DFT results

Task: estimate the DFT (PBEsol) result for Fe3Ag (Pm-3m).
Answer: average volume per atom 12.6 A^3/atom

Task: estimate the DFT (PBE) result for zinc-blende GaP (+0.8% isotropic strain within the (001) plane).
Answer: orientationally averaged effective hole mass (harmonic average) 0.189 m_0, strain energy 1.098 meV/atom and average in-plane stress (tensile positive) 1.040 GPa
In experiments on unstrained GaP (F-43m), the hole mass is 0.5 m_e (mean value).

Task: estimate the r2SCAN result for SnS doped to 10^20 cm⁻³ with sodium and grown at 700 °C with the anion chemical potential a fraction 1 of the way from the anion-poor to the anion-rich limit.
Answer: log₁₀(p/cm⁻³) 20.45, log10 dopant solubility [cm^-3] 20.73 and supersaturation of the dopant -0.263 eV

Task: estimate the r2SCAN meta-GGA result for hexagonal Fe<sub>11</sub>Ni (P-6m2, no. 187).
Answer: magnetic moment per atom 2.53 μB per atom

Q: What does DFT (PBE) give for rhombohedral ordered Cd<sub>0.2</sub>Zn<sub>0.8</sub>Se(11-20) surface (R3m, no. 160) (6.1 Å thick film)?
A: The surface ionization energy is 5.57 eV.

Task: estimate the MACE-MPA-0 (machine-learned potential) result for rhombohedral BCHf<sub>2</sub> (R-3m, no. 166).
Answer: c<sub>44</sub> 150.6 GPa, VRH Poisson's ratio 0.252, polycrystalline longitudinal elastic wave velocity v<sub>l</sub> 5.620 km s⁻¹, aggregate shear-wave velocity V<sub>S</sub> 3.235 km s⁻¹ and θ<sub>D</sub> from the mean sound velocity 450.3 K

Q: What does DFT-LDA give for a 2D form of trigonal B<sub>2</sub>S<sub>2</sub>Te (P-3m1, no. 164) (3 layers thick) (remark: doubtful: differences from other cells or methods may come from unequal k-meshes, smearings or other settings)?
A: The DOS within ~0.2 eV of E<sub>F</sub> is 0.296 states/eV per atom.

Task: estimate the WC result for cubic ordered K<sub>0.5</sub>Na<sub>1.5</sub>O (Pn-3m, no. 224) (remark: doubtful).
Answer: orientationally averaged effective hole mass (harmonic average) 4.746 m_0